First-principles data

| compound | space group | functional | result |
|---|---|---|---|
| Sc5Ni2Ga5 | C2/m | DFT-r2SCAN | unit cell volume 415.9 Å³; number of atoms in the cell 24 |
| Ge2SnTe4 | C2/m | GAM | unit cell volume (14 atoms) 496.6 Å³ |
| ordered LaGaTe0.5Se1.5 | Pm | DFT-HSE06 | unit cell volume (8 atoms) 206.3 Å³ |
| Y4SeS2 | R-3m | DFT-PBEsol | cell volume V (hexagonal axes, Z = 3) 488.1 Å³ |
| La2CuTiO6 | P21/c | DFT-HSE06 | conventional cell volume (Z = 2) 245.8 Å³; volume per atom 12.29 Å³ |
| cobalt monoboride | Pnma | PET-OMat-S (machine-learned potential) | volume of the unit cell 62.14 Å³; number of atoms in the cell 8; volume per atom 7.767 Å³ |
| GaAlAsSb | Pmm2 | PET-OMAD-S (machine-learned potential) | cell volume V 103.0 Å³; number of formula units Z 1; volume per atom 25.74 Å³ |
| TiNb2S6 | P-3m1 | r2SCAN+rVV10 | volume of the conventional unit cell (9 atoms) 174.6 Å³; volume per atom 19.40 Å³ |
| Ba3Os2RuRh3P6 | F222 | DFT-HSE06 | unit cell volume (Z = 4) 1186 Å³ |
| α′-Ag3In | Pm-3m | DFT-r2SCAN | cell volume (Z = 1) 73.48 Å³; volume per atom 18.37 Å³ |
| ScTa4C3F | P-3m1 | r2SCAN+rVV10 | unit cell volume 230.8 Å³; number of formula units Z 2 |
| high-temperature hexagonal cesium copper trichloride | - | DFT-PBE | cell volume (Z = 2) 282.4 Å³; volume per atom 28.24 Å³ |